compound  space group  case  method  share of the heat-carrying phonons' scattering that is by four-phonon collisions at 300 K by the Boltzmann equation in PBEsol [%]  free path beyond which half of the heat is carried at 300 K by the Boltzmann equation in PBEsol [nm]
GdLuO$_4$  Cm  temperature: 300  PBEsol  3.7  46.9